First-principles data

CaYAg (I4mm) was studied in r2SCAN, where its magnitude of the Ca quadrupole coupling constant equals 1.34 MHz and its highest NQR transition frequency for Ca equals 0.288 MHz.